r2SCAN+U gives bismuth nickel manganese oxide (Bi₂NiMnO₆) [No. 15] (absolute temperature 600 K) a lattice contribution to the thermal conductivity parallel to a of 1.6 W/m·K, a lattice thermal conductivity along the b axis of 1.5 W/m·K and a c-axis lattice thermal conductivity of 1.5 W/m·K.

r2SCAN+rVV10 gives Er₂YbSe₄ [No. 62] a NN Er–Se separation of 2.79 Å and a NN Yb–Se separation of 2.93 Å.

r²SCAN predicts that Y₂Cu₂O₅ [No. 62] (absolute temperature 300 K) has a lattice contribution to the thermal conductivity parallel to a of 6.6 W/m·K, a lattice thermal conductivity along the b axis of 6.7 W/m·K and a c-axis lattice thermal conductivity of 6.8 W/m·K.

r²SCAN predicts that SrPtAu₂In [No. 44] has a 5d orbital population per Pt atom (occupied states) of 9.3, an occupied Pt 5d band center relative to the Fermi level of -2.81 eV, a 5d orbital population per Au atom (occupied states) of 9.7, an occupied Au 5d band center relative to the Fermi level of -4.52 eV, a 5s orbital population per In atom (occupied states) of 1.4 and an occupied In 5s band center relative to the Fermi level of -5.60 eV.

r²SCAN predicts that RbKCO3 [C2/c] (remark: elastically unstable) has a density of 3.12 g/cm^3.

HSE gives Fe interstitial migration in bixbyite scandium oxide (charge state +3, unpaired electrons: 5) an Em (3D) of 1.60 eV.

r²SCAN predicts that NaCeAgS₃ [No. 11] has an E_hull of 25 meV atom⁻¹, an energy of cohesion of 4.22 eV atom⁻¹ and a density of 4.24 g/cm^3.

r²SCAN gives Sc₄Rh₂In₅ [No. 10] a wavelength of the dip in R(λ) of 410 nm and a reflectance at the local minimum of the reflection spectrum of 47 %.

r2SCAN + spin-orbit coupling predicts that electrons in Zn3(AsO4)2·8H2O [C2/m] has a Seebeck coefficient (1e+18 cm⁻³ doping, 300 K) of -388 μV K⁻¹, a Seebeck coefficient (1e+19 cm⁻³ doping, 300 K) of -199 μV K⁻¹ and a Seebeck coefficient (1e+20 cm⁻³ doping, 300 K) of -61 μV K⁻¹.

PET-OMat-S (machine-learned potential) predicts that Mo₂AlC [No. 194] (fixed Ta₂AlC cell) has a softest optical mode frequency at q = 0 (negative if unstable) of 56.23 1/cm.

r²SCAN gives CaAu2Ga [Pnma] a ΔHf of -0.68 eV atom⁻¹.

r²SCAN gives Zr4Ga2S [Pbam] a density of 6.13 g/cm^3, a ΔE vs. competing phases of 233 meV atom⁻¹, an energy of cohesion of 5.24 eV atom⁻¹ and a total DOS at the Fermi energy of 0.78 per eV per atom.

r²SCAN predicts that Cs4CaMg3F12 [R-3m] has a mean on-site force constant Φii of Cs of 45 N/m, a mean on-site force constant Φii of Ca of 147 N/m, a mean on-site force constant Φii of Mg of 198 N/m and a mean on-site force constant Φii of F of 86 N/m.

r²SCAN gives ZrCo₃Ga₂ [No. 164] a mean Bader charge on zirconium atoms of 1.44 e, a mean Bader charge on cobalt atoms of -0.52 e and a mean Bader charge on gallium atoms of 0.06 e.

r²SCAN predicts that wadsleyite (magnesium orthosilicate) [No. 74] (absolute temperature 300 K) has a 100 × F_cubic/F_harmonic at classical thermal displacements of 14, a percent 4-phonon contribution to τ⁻¹ of heat-carrying phonons of 3 and a percent of lattice heat conduction due to interband phonon tunneling of 4.

r2SCAN+rVV10 predicts that C₂₀H₂₂F₄I₂N₄O₂ [No. 2] has a mean Bader charge on carbon atoms of 0.42 e, a mean Bader charge on hydrogen atoms of 0.08 e, a mean Bader charge on oxygen atoms of -1.26 e, a mean Bader charge on nitrogen atoms of -1.31 e, a mean Bader charge on iodine atoms of 0.17 e and a mean Bader charge on fluorine atoms of -0.68 e.

r²SCAN predicts that VW₂Ir₃ [No. 47] has an intraband plasma frequency of 6.50 eV, a vF,rms of 6.47 ×10⁵ m/s, a ρ0λ product of 8.07 ×10⁻¹⁶ Ω m², a minimum plasma frequency of 6.25 eV, a maximum Drude plasma frequency of 6.73 eV and a ρλ product along the best axis of 6.87 ×10⁻¹⁶ Ω m².

LDA gives L12 zirconium trialuminide [No. 221] (12 GPa) a softest optical mode frequency at q = 0 (negative if unstable) of 248.6 1/cm.

HSE06 + spin-orbit coupling predicts that electrons in Ca₂TeO₅ [No. 15] has a Seebeck coefficient (1e+18 cm⁻³ doping, 300 K) of -413 μV K⁻¹, a Seebeck coefficient (1e+19 cm⁻³ doping, 300 K) of -222 μV K⁻¹ and a Seebeck coefficient (1e+20 cm⁻³ doping, 300 K) of -74 μV K⁻¹.

r2SCAN+rVV10 gives CsGdZnSe₃ [No. 63] a largest spin magnetic moment in an atom-centered sphere of 6.98 μB and an energy of the most stable non-altermagnetic spin configuration with respect to the most stable altermagnetic one of -1.3 meV per magnetic atom.

r²SCAN gives a (100)-oriented surface of rhodium triantimonide (RhSb₃) [No. 204] an O adsorption energy (r2SCAN) of 0.76 eV.

optB88-vdW predicts that SrMgPt₂Sn [No. 119] has a near-Fermi-level density of states (DOS, window half-width ≈ 0.2 eV) of 0.449 states/eV per atom.

r2SCAN+rVV10 gives ZrAs₂O₅ [No. 2] a density of 5.05 g/cm^3, a ΔE vs. competing phases of -5 meV atom⁻¹ and an energy of cohesion of 5.54 eV atom⁻¹.

HSE gives Sn9Si [R3m] (+2% biaxial strain in the (0001) plane) a theoretical bandgap of 0.00 eV.